Computed values

| Crystal | Symmetry | Functional | Result |
|---|---|---|---|
| Ti$_{2}$CS$_{2}$ | #139 | rVV10 | conventional cell volume 179.4 Å³; number of atoms in the cell 10 |
| Ta3Nb2B6 | Cmmm | r²SCAN | conventional cell volume (22 atoms) 235.4 Å³ |
| Au | - | PBE | conventional cell volume (4 atoms) 73.32 Å³ |
| Mg$_{4}$Bi$_{6}$O$_{13}$ | #38 | MACE-MPA-0 (machine-learned potential) | conventional cell volume 729.1 Å³; number of atoms in the cell 46; volume per atom 15.85 Å³ |
| ordered Hg$_{0.2}$Zn$_{0.8}$S$_{0.2}$Se$_{0.8}$ | #160 | Stillinger-Weber (force field) | conventional cell volume (hexagonal axes) 695.6 Å³; number of atoms in the cell 30 |
| Li2WO4 | R-3 | LDA | conventional cell volume (hexagonal axes) 1601 Å³; number of atoms in the cell 126; volume per atom 12.71 Å³ |
| Na$_{2}$LaNiGa$_{2}$Al$_{19}$O$_{35}$ | #2 | r²SCAN | conventional cell volume 614.4 Å³; number of atoms in the cell 60 |
| NbVGa | Imma | r²SCAN | conventional cell volume 183.8 Å³; number of formula units Z 4 |
| Y$_{3}$PdAl$_{2}$ | #123 | r²SCAN | conventional cell volume (6 atoms) 136.8 Å³ |
| Mg$_{3}$Ni$_{2}$Pd | #123 | r²SCAN | conventional cell volume 86.40 Å³; number of atoms in the cell 6 |
| ordered In$_{0.2}$Al$_{0.8}$Sb | #44 | r²SCAN | conventional cell volume (20 atoms) 610.4 Å³ |
| In5P2As3 | I-4m2 | vdW-DF2 | conventional cell volume (20 atoms) 616.1 Å³ |
| DyPdBi | F-43m | r²SCAN | conventional cell volume (Z = 4) 296.9 Å³ |
| SnGe$_{3}$ | #187 | PET-OMat-S (machine-learned potential) | conventional cell volume 216.3 Å³; number of formula units Z 2; volume per atom 27.03 Å³ |
| V$_{4}$CrRh | #156 | r²SCAN | conventional cell volume (Z = 1) 78.18 Å³ |
| Rb3PuBr7 | Cm | r2SCAN+U | conventional cell volume (22 atoms) 895.0 Å³ |
| CsBaErO$_{3}$ | #63 | r²SCAN | conventional cell volume 519.8 Å³; number of atoms in the cell 24; volume per atom 21.66 Å³ |
| Zr$_{3}$PdZn$_{2}$ | #99 | PBEsol | conventional cell volume 108.5 Å³; number of formula units Z 1 |
| TeSe2 | P43212 | PBE | conventional cell volume 391.2 Å³; number of formula units Z 4 |
| Fe$_{3}$Sn$_{7}$ | #229 | r²SCAN | conventional cell volume (Z = 4) 839.6 Å³ |
| La$_{2}$NiTi$_{3}$O$_{10}$ | #119 | PBEsol | conventional cell volume (32 atoms) 370.0 Å³; volume per atom 11.56 Å³ |
| Na$_{2}$CaV$_{2}$O$_{7}$ | #139 | PBE+U | conventional cell volume 284.6 Å³; number of formula units Z 2; volume per atom 11.86 Å³ |
| Fr2Tl3F5 | C2/m | r²SCAN | conventional cell volume (Z = 2) 496.8 Å³ |
| TlGaAl$_{2}$S$_{5}$ | #33 | r²SCAN | conventional cell volume 856.1 Å³; number of formula units Z 4 |
| Sc2InN3 | P-3m1 | PBEsol | conventional cell volume (6 atoms) 69.93 Å³; volume per atom 11.65 Å³ |
| Ca3Ti2O7 | Cmc21 | r²SCAN | conventional cell volume (48 atoms) 570.7 Å³; volume per atom 11.89 Å³ |
| Sr$_{2}$Mo$_{2}$NO$_{5}$ | #123 | PBEsol | conventional cell volume (Z = 1) 123.0 Å³; volume per atom 12.30 Å³ |
| C$_{16}$H$_{12}$I$_{2}$ | #166 | r2SCAN+rVV10 | conventional cell volume (hexagonal axes) 1002 Å³; number of formula units Z 3 |
| Al5AgSe8 | F-43m | PBEsol | conventional cell volume 1209 Å³; number of atoms in the cell 56 |
| chalcopyrite CuGaSe$_{2}$ | - | r²SCAN | conventional cell volume 349.4 Å³; number of atoms in the cell 16 |
| LaCuO$_{3}$ | #40 | SevenNet-l3i5 (machine-learned potential) | conventional cell volume (20 atoms) 283.3 Å³; volume per atom 14.16 Å³ |
| MgSiO3 post-perovskite | Cmcm | TM | conventional cell volume (Z = 4) 163.0 Å³ |